Q: What does SevenNet-0 (machine-learned potential) give for orthorhombic Hf₃GeO₈ (Cmmm, orthorhombic)?
A: The unit cell volume (24 atoms) is 254.0 Å³.

Task: estimate the r²SCAN+U result for monoclinic ferric selenate (Fe₂(SeO₄)₃) (P2₁/c, monoclinic).
Answer: unit cell volume (68 atoms) 920.7 Å³